Computed values

When CaIrGa2Al2 (Pmma) is calculated with r2SCAN meta-GGA, the optical reflectivity R at 450 nm is 60 %, the optical reflectivity R at 550 nm is 57 %, the optical reflectivity R at 633 nm is 54 % and the optical reflectivity R at 650 nm is 53 %.
We ran r2SCAN meta-GGA on Ta3MoCo2 (Fmm2) and found that its calculated E_gap with SO coupling is 0.00 eV.
Experiment gives As2S3 (amorphous) an optical gap of 2.4 eV (Tauc gap, bulk glass, approximate). When As2S3 (Pnma) is calculated with DSH, the calculated band gap is 1.8 eV.
When Ru2MoSi (P4/mmm) is calculated with r2SCAN meta-GGA, the volume per atom is 13 A^3/atom.
When amorphous In2O3-GeO2 (38.7 mol% GeO2, balance In2O3) is calculated with r2SCAN meta-GGA (remark: a learned potential made the glass), the εs is 14.988.
When Pb4Zr3TiO12 (Cm) is calculated with r2SCAN meta-GGA (remark: signs depend on the cell's orientation), the r11^ion is 11.3 pm/V, the r42^ion is -9.72 pm/V, the r23^ion is -5.10 pm/V, the r33^ion is -5.18 pm/V, the r62^ion is 3.55 pm/V and the r53^ion is 2.27 pm/V.
When the TiN (100) [Fm-3m]/CuI (100) [F-43m] interface is calculated with r2SCAN+rVV10 (remark: this method failed a lab check: work of separation), the ideal work of separation (W_sep) is 0.781 J/m2.
We ran r2SCAN meta-GGA on Na2TiO3 (C2/c) and found that its principal EFG component Vzz at the Na site is 1.02 ×10²¹ V/m², its asymmetry parameter of the electric field gradient at Na is 0.83, its Na quadrupolar coupling magnitude is 2.58 MHz, its highest Na NQR frequency is 1.43 MHz, its principal EFG component Vzz at the Ti site is 3.00 ×10²¹ V/m² and its asymmetry parameter of the electric field gradient at Ti is 0.06.